Computed values

Crystal  Space group  System  Functional  Remark  Result
C13H13BrN2O5  P21  -  r2SCAN+rVV10  -  heat of formation -0.24 eV atom⁻¹
TiAl3  P-1  -  HSE  -  average volume per atom 15.7 Å³ per atom
Sc6GeS3  P21/m  -  r²SCAN  -  C44 56.5 GPa; C55 32.9 GPa; C66 65.1 GPa; C15 2.9 GPa; C25 5.1 GPa; C35 -7.8 GPa
Y4GaCBi  Cmcm  -  r²SCAN  -  Fermi-level DOS projected onto Y 4d orbitals (per eV per Y atom) 0.15; Fermi-level DOS projected onto Ga 4s orbitals (per eV per Ga atom) 0.006; Fermi-level DOS projected onto Ga 4p orbitals (per eV per Ga atom) 0.12; Fermi-level DOS projected onto C 2p orbitals (per eV per C atom) 0.019; Fermi-level DOS projected onto Bi 6s orbitals (per eV per Bi atom) 0.004; Fermi-level DOS projected onto Bi 6p orbitals (per eV per Bi atom) 0.016
TlRbSiSe3  P1  -  SG4  -  conduction-band effective mass 0.65 m₀
Pnma Sr3GeO(010) on I-42m Zr3GeO8(001)  -  -  r2SCAN+rVV10  -  work of separation 1.33 J/m²; minimum atom–atom distance between film and substrate 1.75 angstrom; interface dipole potential step ΔV -1.01 eV
Pa2AcLaO8  I-4m2  -  r2SCAN shifted to the HSE06 gap  -  direct absorption onset at α = 1 μm⁻¹ 4.53 eV; calculated onset–gap separation (E_onset − E_gap) 0.25 eV; direct absorption onset at α = 10 μm⁻¹ 4.82 eV; direct optical absorption coefficient α at λ = 589 nm 0.00 per μm; ideal solar cell efficiency for a 0.5 μm thick absorber with direct absorption only 0.0 %
Np3ScK2O12  C2/m  -  r2SCAN+U  -  shortest Np–O bond length 1.92 angstrom; shortest Sc–O bond length 2.09 angstrom; shortest K–O bond length 3.03 angstrom
Zr2ScAs3  C2/m  -  r²SCAN  -  imaginary part of the interband dielectric function at 3 eV 13; imaginary part of the interband dielectric function at 5 eV 10
PdPt4Cr  Pmmm  -  r2SCAN+rVV10  -  density of electronic states g(E) within roughly 0.4 eV on either side of the Fermi level 1.118 states/eV per atom; DOS spin polarization near E_F 36.03 %; maximum site-projected spin moment 2.973 Bohr magnetons
Ni12Mn3Mo  P4/mmm  -  r²SCAN  -  DOS at E_F 0.53 per eV per atom
SrRa2Se3  P-3m1  Sr-site vacancy (V_Sr)  r2SCAN+rVV10 with HSE06 band edges  -  (-1/-2) CTL above the VBM 1.10 eV; (-1/-2) CTL below the CBM 1.86 eV
GaScCu2O4  P-3m1  -  r²SCAN  -  absolute value of the nuclear quadrupole coupling constant of scandium 12.2 MHz; frequency of the uppermost Sc NQR line 2.61 MHz; electric field gradient V_zz at Ga 4.41 ×10²¹ V/m²; Ga-site field-gradient asymmetry parameter 0.00; absolute value of the nuclear quadrupole coupling constant of gallium 18.2 MHz; frequency of the uppermost Ga NQR line 9.12 MHz
GaInZnSe3S  P1  valence-band holes  r2SCAN with spin–orbit coupling  -  Seebeck coefficient at room temperature and a carrier concentration of 1e+18 cm⁻³ 501 uV/K; Seebeck coefficient at room temperature and a carrier concentration of 1e+19 cm⁻³ 313 uV/K; Seebeck coefficient at room temperature and a carrier concentration of 1e+20 cm⁻³ 171 uV/K; Seebeck coefficient at room temperature and a carrier concentration of 1e+21 cm⁻³ 69 uV/K
Mn2K3I2Cl5  I4/mmm  -  r2SCAN+U+rVV10  -  ⟨q_Bader⟩(K) 0.87 e; ⟨q_Bader⟩(Mn) 1.42 e; ⟨q_Bader⟩(I) -0.74 e; ⟨q_Bader⟩(Cl) -0.79 e
cesium magnesium triiodide  P63/mmc  -  r2SCAN+rVV10  -  Pugh ratio (K/G) 3.28; P-wave velocity V_P 2.20 km s⁻¹; S-wave velocity V_S 1.02 km s⁻¹; average sound velocity 1.15 km s⁻¹; θ_Debye 100 K; minimum lattice thermal conductivity κ_min 0.20 W/m·K
ZrMn2Ba3O9  P63/mmc  -  r2SCAN+U  -  Weiss constant θ -68 K
Bi4Pt3RhBa2  P-4m2  -  r2SCAN+rVV10  -  shortest Pt–Bi bond length 2.76 angstrom; shortest Rh–Bi bond length 2.76 angstrom; shortest Ba–Rh bond length 3.58 angstrom
SrFe2Ge2  C2/m  -  r²SCAN  -  largest spin magnetic moment in an atom-centered sphere 2.77 Bohr magnetons
Co2SiO4  I-42d  (110) surface  r²SCAN  -  E_vac − E_VBM 6.02 eV
Ca2ScTaO6  R-3  -  LDA  doubtful: it includes the strain energy of another functional's geometry  heat of formation -3.56 eV atom⁻¹
chalcopyrite-type BeSiP2  -  P interstitial (P_i)  DD-RSH-CAM  further charges may be stable  (+1/-1) CTL above the VBM 1.31 eV; (+1/-1) CTL below the CBM 0.63 eV
FeLi4H6  Im-3m  -  r2SCAN shifted to the HSE06 gap  -  direct absorption onset at α = 10 μm⁻¹ 4.69 eV; direct optical absorption coefficient α at λ = 589 nm 0.00 per μm; ideal solar cell efficiency for a 0.5 μm thick absorber with direct absorption only 0.0 %
hexagonal La2O3  P-3m1  Ge on La's site next to interstitial H  HSE  the host may rearrange around Ge_La–H_i(-2)  metastable (-1/-2) CTL above the VBM 2.76 eV; metastable (-1/-2) CTL below the CBM 2.54 eV
Cu5Co3  R-3m  -  r²SCAN  the magnetic order is undecided  magnetic moment per atom 0.67 μ_B/atom
Au2Ga  Cmc21  -  r²SCAN  -  G-modulus 28.5 GPa; E 79.2 GPa; Poisson's ratio 0.39; crystal density 14.9 g/cm³; B 117 GPa; Ranganathan–Ostoja-Starzewski anisotropy index 0.82
cobaltaustinite (CaCoAsO5H)  -  -  r2SCAN+U  -  magnetic moment per atom 0.00 μ_B/atom
BeZnSe2  Pca21  -  r²SCAN  -  average volume per atom 19.8 Å³ per atom
CoHo5Sb2  Pnma  -  r2SCAN+rVV10  -  C44 57.9 GPa; C55 33.6 GPa; C66 55.0 GPa
Co3LaSi2  P6/mmm  -  r²SCAN  -  electric field gradient V_zz at La 24.0 ×10²¹ V/m²; La-site field-gradient asymmetry parameter 0.00; absolute value of the nuclear quadrupole coupling constant of lanthanum 120 MHz; frequency of the uppermost La NQR line 25.6 MHz; electric field gradient V_zz at Co 2.53 ×10²¹ V/m²; Co-site field-gradient asymmetry parameter 0.71
Ba3Fe10SnO20  C2/m  -  r2SCAN+U  -  ⟨V_Bader⟩(Ba) 25.3 Å³; ⟨V_Bader⟩(Fe) 9.3 Å³; ⟨V_Bader⟩(Sn) 9.8 Å³; ⟨V_Bader⟩(O) 15.1 Å³
TaInMg2O6  R3  -  r²SCAN  -  absolute value of the nuclear quadrupole coupling constant of tantalum 674 MHz; frequency of the uppermost Ta NQR line 144 MHz